First-principles data

- CaZnSi (space group P6_3/mmc): linear response in PBEsol electron-phonon coupling constant λ 0.19
- Li2TlIn (space group Fm-3m): linear response in r²SCAN electron-phonon coupling constant λ 0.81
- Nb5W (space group Cmmm): linear response in PBEsol electron-phonon coupling constant λ 0.93
- SrLaTl2 (space group Fm-3m): linear response in PBEsol electron-phonon coupling constant λ 0.79